First-principles data

| formula | theory | remark | result | experimental value |
|---|---|---|---|---|
| Ru(0001) deposited on HfGeO<sub>4</sub>(001) (scheelite structure) | r2SCAN+rVV10 with HSE06 band edges | - | electron injection barrier 2.07 eV | - |
| Au(001) on Ta2O5(111) (B-type pentoxide structure) | r2SCAN+rVV10 with HSE06 band edges | - | electron injection barrier 1.50 eV | Au on Ta2O5: Schottky barrier for electrons = 1.6 eV (film, 298 K, gas-anodized oxide, Schottky emission) |
| Zr contact to InAs(110) | r2SCAN with HSE06 band edges | this method failed a lab check: a barrier's change between two contacts on one III–V crystal; this method failed a lab check: a barrier's change between two nitrides or other such compounds on Si or Ge | electron injection barrier -0.418 eV; hole injection barrier 0.667 eV | - |
| Zn on ZnS(110) | r2SCAN with HSE06 band edges | this method failed a lab check: a barrier's change between two contacts on one III–V crystal; this method failed a lab check: a barrier's change between two nitrides or other such compounds on Si or Ge | electron injection barrier 1.30 eV; hole injection barrier 2.05 eV | - |
| RuAl(110) deposited on GaN(10−10) (wurtzite structure) | r2SCAN+rVV10 with HSE06 band edges | - | electron injection barrier 1.45 eV | - |
| Pm-3m PdCu3(100) on P-1 HfZrO4(001) [baddeleyite (001)] | r2SCAN+rVV10 with HSE06 band edges | this method failed a lab check: a barrier's change between two metals on one substrate | electron injection barrier 1.52 eV; hole injection barrier 3.85 eV | - |
| rhombohedral Bi<sub>3</sub>Se<sub>4</sub>(0001) deposited on tetragonal PbF<sub>4</sub>(001) | r2SCAN+rVV10 with HSE06 band edges | this method failed a lab check: a barrier's change between two metals on one substrate | electron injection barrier 0.0449 eV; hole injection barrier 3.71 eV | - |
| hexagonal C(0001) deposited on thortveitite-type In<sub>2</sub>Si<sub>2</sub>O<sub>7</sub>(110) | r2SCAN+rVV10 with HSE06 band edges | this method failed a lab check: a barrier's change between two metals on one substrate | electron injection barrier 0.68 eV; hole injection barrier 4.10 eV | - |